Simulation summary

The (001) surface of MnNi2 (space group I41/amd) (5.4 Å film) was studied in DFT-HSE06 (remark: doubtful), where its workfunction equals 4.36 eV.
Within DFT-r2SCAN, TiPdAuIn (space group F-43m) is found to have an imaginary part of the dielectric constant due to interband transitions at 0.5 eV of 24, an imaginary part of the dielectric constant due to interband transitions at 0.75 eV of 39, an imaginary part of the dielectric constant due to interband transitions at 1 eV of 34, an imaginary part of the dielectric constant due to interband transitions at 1.25 eV of 17, an imaginary part of the dielectric constant due to interband transitions at 1.5 eV of 13 and an imaginary part of the dielectric constant due to interband transitions at 2 eV of 12.
Within r2SCAN+rVV10, RbZrCl5 (space group C2/c, monoclinic) is found to have an effective mass of electrons along the crystallographic c axis of 0.79 m_0, an effective electron mass along a* of 2.8 m_0 and an electron effective mass along b of 5.7 m_0.
Cs2Cd3Te4 (space group P4_2/mcm, tetragonal) was studied in r2SCAN+rVV10, where its D_calc equals 5.49 g/cc, its energy relative to the most stable decomposition products equals 20 meV atom⁻¹ and its atomization energy per atom equals 2.58 eV/atom. Experimentally, Cs2Cd3Te4 (phase not stated) has a density of 5.54 g/cm³.